Calculated properties

## Ga in place of In at the interface of Au(001) on InP(001), 1.43×10¹⁴ per cm²
DFT-r2SCAN results
remark: an idealized interface; this method failed its lab check on Si and Ge
ΔE (substituting for In in bulk InP, relative to the main interface site): 0.01 eV
relative energy ΔE (substituting for In in InP atomic layer 7, main interface site = 0): 0.01 eV
energy on the In site in the third InP atomic layer relative to the main interface site: 0.00 eV
relative energy when substituting for In in the first InP atomic layer (main interface site = 0): 0.32 eV

## Sb-on-As or Sb-on-P substitutional defect at the interface of In0.5Al0.5As on (001) InP, 1.43×10¹⁴ atoms/cm²
DFT-HSE06 results
ΔE (substituting for P in bulk InP, relative to the main interface site): 0.03 eV
energy on the P site in the fourth atomic layer of InP relative to the main interface site: 0.02 eV
energy difference ΔE (P site in the 2nd InP atomic plane minus main interfacial site): 0.00 eV
ΔE (substituting for As in bulk In0.5Al0.5As, relative to the main interface site): 0.05 eV